Simulation summary

With Stillinger-Weber (force field), we obtain for Hg3Zn2Te5 (I-4m2) a unit cell volume of 629.0 Å³ and a number of atoms in the cell of 20.
Calculations on copper(I) aluminate (P4mm) with MACE-MPA-0 (machine-learned potential) yield a unit cell volume of 46.34 Å³, a number of formula units Z of 1 and a volume per atom of 11.59 Å³.
With HSE06+D3, we obtain for zinc dichloride (P-3m1) a unit cell volume (Z = 1) of 62.16 Å³ and a volume per atom of 20.72 Å³.
With r²SCAN, we obtain for Li2S4SiSn (I-42m) a unit cell volume of 318.4 Å³, a number of formula units Z of 2 and a volume per atom of 19.90 Å³.
With r²SCAN, we obtain for C7Ta2Zr6 (Fm-3m) a unit cell volume (60 atoms) of 793.2 Å³ and a volume per atom of 13.22 Å³.
With r²SCAN, we obtain for InMgSc2 (Fm-3m) a unit cell volume of 357.3 Å³ and a number of formula units Z of 4.
With MACE-MPA-0 (machine-learned potential), we obtain for CCr2N3Ta2 (C2/m) a unit cell volume of 151.3 Å³, a number of formula units Z of 2 and a volume per atom of 9.455 Å³.
With r²SCAN, we obtain for KBeP (P-6m2) a unit cell volume of 62.28 Å³ and a number of formula units Z of 1.
Calculations on MgPb2SSe2 (Cmc2_1) with r²SCAN yield a unit cell volume (24 atoms) of 663.5 Å³ and a volume per atom of 27.65 Å³.
Calculations on C5FeO5 (C2/c) with SevenNet-0+D3(BJ) (machine-learned potential) yield a unit cell volume of 649.3 Å³ and a number of atoms in the cell of 44.
With AM05, we obtain for Ag5BrI4 (I4/mmm) a unit cell volume of 541.1 Å³, a number of formula units Z of 2 and a volume per atom of 27.05 Å³.
With PET-MAD-S 1.6 (machine-learned potential), we obtain for CuHf6Te2 (P-62m) a unit cell volume of 185.3 Å³ and a number of atoms in the cell of 9.
Calculations on LaMg10Pd2 (Fmmm) with r²SCAN yield a unit cell volume of 1139 Å³ and a number of formula units Z of 4.
Calculations on ClDyS (Pmmn) with r2SCAN+rVV10 yield a unit cell volume of 157.8 Å³ and a number of atoms in the cell of 6.
With PBEsol, we obtain for half-Heusler BiNiSc a unit cell volume of 234.5 Å³, a number of atoms in the cell of 12 and a volume per atom of 19.54 Å³.
Calculations on beta-KrF2 (P42/mnm) with HSE06+D3 yield a unit cell volume of 126.6 Å³ and a number of formula units Z of 2.
Calculations on Cs5Co2O6(O2) (C2/m) with r2SCAN+U yield a unit cell volume (Z = 2) of 675.0 Å³.
With B3LYP, we obtain for ClMoNa3O4 (P4/nmm) a unit cell volume (Z = 2) of 306.7 Å³.
With r²SCAN, we obtain for CoFe3Sc2 (P6_3/mmc) a unit cell volume (12 atoms) of 174.5 Å³.
With LDA, we obtain for Al3As2Ga3Sb4 (Pmm2) a unit cell volume of 314.6 Å³, a number of atoms in the cell of 12 and a volume per atom of 26.22 Å³.
Calculations on AsBiNi4Sb2Zr3 (I222) with SevenNet-0 (machine-learned potential) yield a unit cell volume of 445.8 Å³ and a number of formula units Z of 2.
Calculations on As3Ga6In2PSb4 (Fmm2) with PET-OMat-S (machine-learned potential) yield a unit cell volume of 1786 Å³ and a number of atoms in the cell of 64.
With PBE, we obtain for La3Al2Si2O5 (Cmmm) a unit cell volume of 343.2 Å³, a number of formula units Z of 2 and a volume per atom of 14.30 Å³.
Calculations on TlCuZrTe3 (Cmcm) with HSE06 yield a unit cell volume of 691.4 Å³ and a number of atoms in the cell of 24.